DFT results

Crystal & Space group & Method & Result \\
\hline
anhydrite II (calcium sulfate) & - & r²SCAN+rVV10 & unit cell volume 299.5 Å³; number of formula units Z 4; volume per atom 12.48 Å³ \\
K4NaCuO2Se & P4/mmm & r²SCAN+rVV10 & cell volume 228.4 Å³; number of formula units Z 1; volume per atom 25.38 Å³ \\
BiInSe3 & Pnma, #62 & DFT-HSE06 & cell volume (Z = 4) 570.3 Å³; volume per atom 28.52 Å³ \\
BeCd2ZnTe4 & I-4, #82 & DFT (LDA) & volume of the unit cell 452.0 Å³; number of formula units Z 2; volume per atom 28.25 Å³ \\
RbSn3 & P63/mmc, #194 & DFT-PBEsol & unit cell volume (8 atoms) 267.0 Å³; volume per atom 33.38 Å³ \\
Nb4W5 & P-3m1 & SCAN & unit cell volume 148.8 Å³; number of formula units Z 1; volume per atom 16.54 Å³ \\
h-ScRuSi & - & DFT-PBEsol & volume of the conventional unit cell 135.4 Å³; number of atoms in the cell 9 \\
CaBe2N2 & I4/mcm & DFT-r2SCAN & volume of the unit cell (Z = 4) 209.6 Å³ \\
TlSbSe2 & R-3m, #166 & PET-OMAD-S (machine-learned potential) & unit cell volume (hexagonal axes, 12 atoms) 328.6 Å³ \\
CsNiFeF6 & Imma & r²SCAN+U & unit cell volume (36 atoms) 558.4 Å³ \\
CsMoO3F & P-421m & DFT-PBEsol & volume of the conventional unit cell 392.2 Å³; number of atoms in the cell 24; volume per atom 16.34 Å³ \\
β-gallium(III) selenide & - & r²SCANh & volume of the unit cell 502.0 Å³; number of atoms in the cell 20; volume per atom 25.10 Å³ \\
Zr2Ir2BiSb & P-4m2, #115 & optB88-vdW & conventional cell volume 134.2 Å³; number of formula units Z 1 \\
SrAl2Sb2O7 & R32, #155 & DFT-r2SCAN & conventional cell volume (hexagonal axes, Z = 3) 581.0 Å³ \\
Sn2SSe & R-3m & DFT-PBE & unit cell volume (hexagonal axes) 316.8 Å³; number of formula units Z 3 \\
BaLaPt4 & F-43m, #216 & r²SCAN+SOC & conventional cell volume 491.1 Å³; number of formula units Z 4 \\